## ZnHgCd2S4 in Pmm2, no. 25
r2SCAN0+SOC results
unit cell volume: 189.1 Å³
number of formula units Z: 1

## Li3LaAs2 in P-3m1
optB88-vdW results
unit cell volume (6 atoms): 116.7 Å³